Computed values

At the r²SCAN level, a monoclinic CuGeAsS(10-1) slab (#9) (remark: may be polar) shows a surface energy of 0.52 J m-2.
At the r²SCAN level, rhombohedral YNi3Al9 (#155) shows a median phonon energy weighted by contribution to the resistivity at 77 K of 20 meV.
According to r²SCAN, orthorhombic SrNiPuS3 (#63) has a net spin moment of 0.67 μB/atom.
According to r2SCAN+rVV10, orthorhombic K8Sb2Te (#71) has a hole effective mass along a of 1.5 m_e, a hole effective mass along [001] of 7.0 m_e and a hole effective mass along the b axis of 7.5 m_e.